Computed values

* rhombohedral CaBiF$_{6}$ [R$\bar{3}$]: r2SCAN and HSE06 frequency ω of the strongest infrared-active mode 383 cm-1, IR intensity of the most intense mode 1119 km/mol, total infrared intensity 2270 km/mol, largest ω$_{LO}$ among the polar modes 515 cm-1
* orthorhombic Cs$_{2}$Bi$_{2}$ZnS$_{5}$ [Pnma]: r2SCAN+rVV10 average QTAIM atomic volume of Cs 37.6 Å^3, average QTAIM atomic volume of Bi 22.2 Å^3, average QTAIM atomic volume of Zn 13.3 Å^3, average QTAIM atomic volume of S 31.7 Å^3
* monoclinic GaTaO$_{4}$ [C2/m], temperature: 300 K: r2SCAN frequency below which phonons contribute 50% of κ$_{L}$ in 100 nm grains 89 cm-1, frequency below which phonons contribute 90% of κ$_{L}$ in 100 nm grains 300 cm-1
* orthorhombic ZnInAlO$_{4}$ [Cmcm]: r2SCAN distance to the convex hull 92 meV per atom, cohesive energy (E$_{coh}$) 4.94 eV/atom, ρ 5.59 g/cm3
* triclinic BaZnP$_{2}$O$_{7}$ [P$\bar{1}$], fluorine on the oxygen site, 2i Wyckoff site with reduced coordinates (0.3, 0.65, 0.43): HSE06 (+/-) CTL above the VBM 4.53 eV, (+/-) CTL below the CBM 1.98 eV
* monoclinic Tl$_{2}$PmTbSe$_{4}$ [P2/m]: r2SCAN+rVV10 shifted to the HSE06 gap refractive index at 589 nm for light polarized along b 2.97, refractive index along the a axis at 589 nm 2.97, n(589 nm, E ⊥ ab) 3.05
* rhombohedral SrZr$_{4}$(PO$_{4}$)$_{6}$ [R$\bar{3}$]: r2SCAN shortest P–O bond length 1.52 Å, shortest Zr–O bond length 2.02 Å, shortest Sr–O bond length 2.60 Å
* triclinic NiRh$_{6}$Ir$_{2}$ [P$\bar{1}$]: HSE06 calculated bandgap energy 0.00 eV